BeMgCd2Te3Se (space group Cm) was studied in GGA-PBEsol, where its unit-cell volume (16 atoms) equals 462.2 Å³ and its volume per atom equals 28.89 Å³. Within r²SCAN+SOC, Cu2InRh (space group Pmm2) is found to have a unit-cell volume (8 atoms) of 115.6 Å³. Within revPBE+D3(BJ), GaInS3 (space group R-3) is found to have a unit-cell volume (hexagonal axes) of 594.4 Å³, a number of formula units Z of 6 and a volume per atom of 19.81 Å³. In2GaAlO4 (space group P-3m1) was studied in GGA-PBE, where its unit-cell volume (8 atoms) equals 101.4 Å³ and its volume per atom equals 12.67 Å³. NbAlTe2 (space group P-3m1) was studied in MACE-MPA-0 (machine-learned potential), where its unit-cell volume equals 97.00 Å³ and its number of formula units Z equals 1. Ti3La4O12 (space group R-3) was studied in PET-OMat-S+D3(BJ) (machine-learned potential), where its unit-cell volume (hexagonal axes) equals 699.8 Å³ and its number of atoms in the cell equals 57. Within HSE, Mn4GeC2As (space group P-6m2) (remark: doubtful) is found to have a unit-cell volume (Z = 1) of 106.2 Å³. Within r²SCAN, Ga3ZnMn4 (space group Pmmm) is found to have a unit-cell volume (Z = 1) of 113.4 Å³. Ga2FeY8 (space group C2/m) was studied in GGA-PBEsol, where its unit-cell volume equals 551.8 Å³ and its number of formula units Z equals 2. Sn3BaO4 (space group P-62c) was studied in r²SCAN, where its unit-cell volume equals 312.2 Å³ and its number of formula units Z equals 2. Within PBE+D3(BJ), Cd2SbCl (space group R3m) is found to have a unit-cell volume (hexagonal axes, 12 atoms) of 393.3 Å³. Within HSE, NiSc2In2 (space group Fmmm) (remark: doubtful: the k-mesh, or the interpolation on it, may be too coarse) is found to have a unit-cell volume (20 atoms) of 409.7 Å³.